Sc5GaN6 (P-6m2) was studied in LDA, where its unit cell volume equals 149.2 Å³ and its number of atoms in the cell equals 12.
Within LDA, rock-salt titanium(IV) carbide (Fm-3m) is found to have a unit cell volume of 77.60 Å³ and a number of atoms in the cell of 8.
Within PBE+D3(BJ), Mo2SSeTe2 (P3m1) is found to have a unit cell volume of 126.6 Å³ and a number of atoms in the cell of 6.
Within HSEsol, HgVO3 (P-1) is found to have a unit cell volume of 152.4 Å³ and a number of formula units Z of 2.